strontium subnitride (Sr2N) [R-3m]; r²SCAN+rVV10; total spin moment per formula unit 0.00 μB